r2SCAN run on LiCuZnHfS4 (P222) finished: conventional cell volume (8 atoms) = 162.8 Å³
r2SCAN run on YCoN2 (I-42d) finished: conventional cell volume = 189.9 Å³, number of atoms in the cell = 16, volume per atom = 11.87 Å³
r2SCAN run on Ga2CaGeO6 (C2/c) finished: conventional cell volume (Z = 4) = 518.8 Å³
EAM (force field) run on Au2TiAl (Fm-3m) finished: conventional cell volume = 285.9 Å³, number of atoms in the cell = 16